HSE06 run on magnesium metasilicate (Cmcm, No. 63), lattice fixed to that of MgGeO3 finished: calculated bandgap = 5.5 eV [experimental value: unstrained MgSiO3 (enstatite, Pbca): band gap 8.8 eV (300 K, normal-incidence specular reflectance)]
r2SCAN run on BaCaPdSi3 (Fmmm, No. 69) finished: unscreened Drude plasma energy = 2.62 eV, minimum Drude plasma frequency over polarization directions = 1.46 eV, lowest plasmon frequency = 12.21 eV, fraction of incident sunlight absorbed by an opaque specimen = 56 %, daylight transmission at 10 nm thickness = 45 %, hyperbolic spectral bandwidth Δ(ħω) = 0.00 eV
r2SCAN run on Sr3Rh7Ga2 (R-3m, No. 166) finished: unscreened Drude plasma energy = 2.62 eV, minimum Drude plasma frequency over polarization directions = 2.04 eV, lowest plasmon frequency = 21.45 eV, plasmonic quality factor −ε1/ε2 at 633 nm = 0.56, fraction of incident sunlight absorbed by an opaque specimen = 35 %, daylight transmission at 10 nm thickness = 23 %
r2SCAN run on Sr2Cu4SnAs3 (P-4m2) finished: shear modulus G = 36.9 GPa, Young's modulus (Y) = 95.6 GPa, Poisson ratio = 0.30, mass density = 6.62 g/cm3, bulk modulus under hydrostatic loading = 78.3 GPa, universal anisotropy index A^U = 0.09
r2SCAN run on Nb5Se4 (I4/m, No. 87), Se 3d core electrons, reference: 2H-NbSe2, in space group 194 finished: core-electron binding energy (CEBE) measured from the Fermi level = 55.18 eV, binding energy shift ΔEB = 2.08 eV, initial-state core-level shift = 1.95 eV, core-hole screening contribution to the binding energy shift = 0.13 eV
r²SCAN+U run on SrMo2O2(P2O7)2 (P21/c, No. 14), absolute temperature 600 K finished: frequency at 50% cumulative lattice thermal conductivity = 55 1/cm, frequency at 90% cumulative lattice thermal conductivity = 302 1/cm
r2SCAN run on LaCuAl3 (I4mm, No. 107) finished: plasma frequency = 4.3 eV, Fermi-surface rms of the electron group velocity = 0.71 ×10⁶ m/s, density of states at the Fermi level for both spins = 0.28 per eV per atom, electron-phonon coupling strength = 0.24, transport electron-phonon coupling constant = 0.24, median phonon energy weighted by α_tr²F(ω)/ω = 17 meV
r²SCAN+rVV10 run on a-Si–Ti–B–O (21.4 at.% Si, 8.5 at.% Ti, 4.1 at.% B and 66 at.% O) (remark: a learned potential made the glass) finished: harmonic phonon specific heat at 500 K = 0.938 J g⁻¹ K⁻¹, harmonic phonon specific heat at 600 K = 0.997 J g⁻¹ K⁻¹
r²SCAN+rVV10 run on a-GeSiS (atomic ratio Ge:Si:S = 40:23:37) (remark: a learned potential made the glass; this method failed its lab check; its conductivities tend to be low) finished: κAF at 100 K = 0.224 W/mK, κAF at 150 K = 0.254 W/mK, κAF at 200 K = 0.268 W/mK, κAF at 250 K = 0.276 W/mK, κAF at 400 K = 0.286 W/mK, κAF at 500 K = 0.288 W/mK
r2SCAN run on body-centered cubic molybdenum, Sc in dilute solid solution finished: enthalpy of solution of Sc substituting for Mo = -0.14 eV, heat of solution of scandium on the molybdenum sublattice at the solubility limit = -0.14 eV, volume change per Sc atom substituting for Mo = 2.7 Å³
r2SCAN run on Mo2Ni8Pd (C2/m, No. 12) finished: density of states at the Fermi level = 1.06 per eV per atom
Boltzmann equation in PET-MAD, on a structure that the potential relaxed and DFT didn't run on Li2NiO3 (C2/m, No. 12), temperature: 300 finished: direction-averaged lattice thermal conductivity at 300 K from the phonon BTE with a machine-learning interatomic potential = 12.05 W/mK, largest principal value of the lattice thermal conductivity tensor at 300 K (machine learning interatomic potential, phonon BTE) = 15.27 W/mK, lattice contribution to the thermal conductivity at 300 K, minimized over direction (Boltzmann equation, ML interatomic potential) = 7.33 W/mK, lattice thermal conductivity anisotropy ratio κ_max/κ_min at 300 K (BTE, machine-learned potential) = 2.08, Tr(κL)/3 of the isotope-pure crystal at 300 K from the phonon Boltzmann equation with an ML interatomic potential = 12.31 W/mK, MLIP-BTE average phonon linewidth normalized by frequency at 300 K = 2.20 %
r²SCAN+rVV10 run on RbCeGeS4 (P21/m, No. 11) finished: mean energy of the filled germanium 4s states measured from the valence band edge = -11.04 eV, Ge 4p orbital occupancy per atom = 2.2, S 3p orbital occupancy per atom = 4.7, mean energy of the filled sulfur 3p states measured from the valence band edge = -3.08 eV
r2SCAN run on Ag3Zn4Ga2 (P3m1, No. 156) finished: ħω_p = 6.76 eV, root-mean-square Fermi velocity = 10.4 ×10⁵ m/s, interconnect figure of merit ρλ = 12.2 ×10⁻¹⁶ Ω m², min. plasma freq. = 6.72 eV, max. plasma freq. = 6.77 eV, ρλ along the most favorable axis = 11.3 ×10⁻¹⁶ Ω m²
r2SCAN run on LaAg4Cd7 (I41/a, No. 88) finished: E_f = -0.2 eV/atom
r²SCAN+rVV10 run on film of cubic NbC(100) on cubic PbSe(100) finished: shortest nearest-neighbour distance across the interface = 2.92 Å
r2SCAN run on niobium dioxyfluoride (P212121, No. 19) finished: volume = 13 Å^3/atom
r²SCAN+rVV10 run on film of hexagonal CrSb(10-10) on orthorhombic Na2S5(110) (remark: this method failed a lab check: work of separation) finished: work of separation = 1.42 J m-2
PBEsol run on V4GaC3 (P63/mmc, No. 194) finished: net magnetic moment μ = 0.0 μB/atom
r²SCAN+rVV10 run on P63/mmc Ti2GaC(0001) on C2/c Ta2O5(110) finished: shortest nearest-neighbour distance across the interface = 1.88 Å, potential step due to the interface dipole = 1.36 eV
r2SCAN run on SrFeRuGe2 (I-4m2, No. 119) finished: net magnetic moment μ = 0.5 μB/atom
r²SCAN+rVV10 run on 1T-RhTe2 (P-3m1) finished: Fermi-level DOS including spin-orbit effects = 0.50 per eV per atom
r2SCAN run on Sc4Ni2AlGe4 (C2/m) finished: density of states at the Fermi level = 0.33 per eV per atom
r²SCAN+U shifted to the HSE06 gap run on Fe3Cr2V(PO4)6 (P1, No. 1) finished: principal index of refraction at λ = 589 nm with vibration direction 58° from c = 1.87, index of refraction at 53° to the b-axis for a wavelength of 589 nm = 1.88, principal index of refraction at λ = 589 nm with vibration direction 35° from c = 1.93